{"formula": "InGaSb2", "sg": "P3m1", "xc": "r2SCAN+rVV10", "unit cell volume (4 atoms) [Å³]": 126.2}
{"formula": "Y2Te5O13", "sg": "P-1", "xc": "r2SCAN+U", "unit cell volume (Z = 2) [Å³]": 623.6}